r2SCAN + SOC gives AlSbO$_{3}$ [P2$_{1}$2$_{1}$2$_{1}$] a bandgap (r2SCAN, SOC included) of 4.37 eV. r2SCAN + SOC predicts that C$_{20}$H$_{34}$N$_{4}$O$_{8}$ [P$\bar{1}$] has a bandgap (r2SCAN, SOC included) of 3.70 eV.